Computed values

## Cu4NiPt2Rh [I4/mmm]
PBEsol+SOC results
near-Fermi-level density of states (DOS, window half-width ≈ 0.2 eV): 1.370 states/eV per atom

## TbScO3 [Pnma]
DFT-r2SCAN results
energy offset between the first and second valence bands: 0.04 eV

## Cl10Cs3SU2 [I4/mmm]
r²SCAN+U results
distance to the convex hull: 60 meV per atom
crystal density: 3.55 g/cc

## Bi3Ca7O2 [Cmmm]
r²SCAN+rVV10 results
average Bader charge of Ca: 1.35 e
average Bader charge of Bi: -2.10 e
average Bader charge of O: -1.56 e

## chalcopyrite AgAlS2
DFT-r2SCAN results
remark: signs depend on the cell's orientation
d14 (SHG): 3.50 pm/V

## Cu3GeS2Se2 [C2]
DFT-r2SCAN results
per-atom electron population of the occupied Cu(3d) states: 9.7
centre of gravity of the occupied Cu 3d states with respect to the Fermi energy: -2.20 eV
per-atom electron population of the occupied Ge(4s) states: 1.3
centre of gravity of the occupied Ge 4s states with respect to the Fermi energy: -10.08 eV
per-atom electron population of the occupied Ge(4p) states: 2.2
per-atom electron population of the occupied Se(4p) states: 4.7

## BaEu2O5Zn [Pnma]
DFT-r2SCAN results
average electron effective mass: 10.00 mₑ

## Ce2Cs3NpTe6 [C2/m]
r²SCAN+rVV10 results
net spin moment: 0.00 μ_B/atom